Calculated properties

| formula | symmetry | case | functional | remark | result |
|---|---|---|---|---|---|
| MgCl6 | C2/m | - | r2SCAN+rVV10 | - | formation energy per atom -1.0 eV atom⁻¹ |
| In₄AlP₄Sb | Imm2 | pressure: 2 GPa | MGGAC | doubtful | mh* (harmonic average over directions) 0.300 m0 |
| UZr₂F₁₁ | Ibam | - | HSE06 | - | theoretical smallest valence-to-conduction band separation at the same k-point 2.04 eV |
| Cu₂InBS₄ | I4̄ | p-type conduction | HSE06 + SOC | - | Seebeck coefficient α for a doping density of 1e+18/cm³ at 900 K 820 μV K⁻¹; Seebeck coefficient α for a doping density of 1e+19/cm³ at 900 K 622 μV K⁻¹; Seebeck coefficient α for a doping density of 1e+20/cm³ at 900 K 424 μV K⁻¹; Seebeck coefficient α for a doping density of 1e+21/cm³ at 900 K 226 μV K⁻¹ |
| TiNb₂B₂ | P4/mbm | - | r2SCAN | - | elastic constant C11 445 GPa; elastic constant C12 101 GPa; elastic constant C13 138 GPa; elastic constant C33 405 GPa; elastic constant C44 178 GPa; elastic constant C66 141 GPa |
| R-3m Sb(0001) on I-42d CuBS2(103) | - | - | r2SCAN+rVV10 | this method failed a lab check: work of separation | work of separation W_sep 0.41 J m⁻² |
| Sc₄HfIr₅ | P4/mmm | - | r2SCAN | - | density of states at the Fermi level 0.27 per eV per atom |
| Ta6Al7 | R-3m | - | r2SCAN | - | 400–700 nm absorption cross section per volume of a sphere in water in the small-particle limit 12 μm²/μm³; 700–1350 nm absorption cross section per volume of a sphere in water in the small-particle limit 5.1 μm²/μm³ |
| Cu2NiAlS4 | C2 | - | r2SCAN | - | sulfur 3p band centre (filled states only, Fermi level at zero) -3.86 eV |
| ordered Mg₀.₅Cd₀.₅Te | R3m | - | r2SCAN and r2SCAN+rVV10 | signs depend on the cell's orientation | purely electronic Pockels coefficient r33 3.21 pm/V; purely electronic Pockels coefficient r22 -2.88 pm/V; purely electronic Pockels coefficient r13 -1.74 pm/V; purely electronic Pockels coefficient r51 -1.77 pm/V |
| MgZn2Se3 | Cc | - | r2SCAN | - | theoretical density 4.55 g/cc; ΔE vs. competing phases 12 meV/atom; cohesive energy (E_coh) 3.08 eV atom⁻¹ |
| Na2CN2 | C2/m | - | r2SCAN | - | elastic constant C11 83.7 GPa; elastic constant C12 25.7 GPa; elastic constant C13 34.4 GPa; elastic constant C22 87.7 GPa; elastic constant C23 19.1 GPa; elastic constant C33 117 GPa |
| Mg7Zr | I4/mmm | (101) surface, ending in half a plane of Mg over Mg, Mg, Mg and Zr | r2SCAN | - | E_surf 1.1 J m⁻² |
| Zr₂TiMoN₄ | P2/m | +3% equibiaxial strain in (100) | PET-MAD-S 1.6 (machine-learned potential) | - | volume 11 Å^3/atom |
| CdFe2Te4 | Pmn21 | - | HSE06 | - | theoretical bandgap 1.2 eV |
| ThRh₂Zn | P4/mmm | spin-orbit: if heavy | the Boltzmann equation for a metal (r2SCAN, scaled by Ziman's formula, with PBEsol's spin-orbit correction) | - | phonon contribution to the resistivity at 77 K from Ziman's formula with the r2SCAN functional and any spin-orbit coupling (SOC) correction 5.88 μΩ-cm |
| CsNa2Si17 | Fd-3m | - | r2SCAN | - | real permittivity ε′ at 633 nm 7.8; ε″(633 nm) 1.6 |
| Cd2TeS | P-4m2 | - | G₀W₀@r2SCAN (with r2SCAN's spin-orbit coupling added) | - | minimum vertical band gap from one-shot GW with spin-orbit coupling 1.42 eV; smallest vertical gap minus band gap by single-shot GW including spin-orbit effects 0.00 eV |
| Cu2Ag | I4/mmm | - | r2SCAN | - | Cu 3d projected DOS at the Fermi level (states/eV per Cu atom) 0.097; Ag 4d projected DOS at the Fermi level (states/eV per Ag atom) 0.044 |
| amorphous Si30Te50Se20 | - | - | r2SCAN+rVV10 | a learned potential made the glass | harmonic heat capacity at 100 K 0.183 kJ/(kg K); harmonic heat capacity at 150 K 0.217 kJ/(kg K); harmonic heat capacity at 200 K 0.239 kJ/(kg K); harmonic heat capacity at 250 K 0.252 kJ/(kg K); harmonic heat capacity at 300 K 0.260 kJ/(kg K); harmonic heat capacity at 400 K 0.270 kJ/(kg K) |
| LiTbSe2 | R-3m | Tb on Li's site | HSE06 | further charges may be stable; 4f levels left out | E(+1/+2) - E_VBM 2.24 eV; E_CBM - E(+1/+2) 0.06 eV; E(0/+1) - E_VBM 2.29 eV; E_CBM - E(0/+1) 0.02 eV |
| YCo2NiGa4 | R-3m | - | HSE06 | - | elastic constant C33 160.3 GPa; elastic constant C44 66.61 GPa; Poisson's ratio (Voigt–Reuss–Hill average) 0.284; vL (polycrystal) 5.147 km/s; vt (polycrystal) 2.828 km/s; θD^el 381.7 K |
| RbSc2TlSe4 | P-6m2 | on the lattice of RbY2TlSe4 | r2SCAN | - | theoretical smallest direct gap 1.922 eV |
| (001)-oriented Y₃SbO₇ surface | Cmcm | top layer Y₂O₃, then 2 O, from the bulk band edges | HSE06 | - | E_vac − E_CBM 0.6 eV |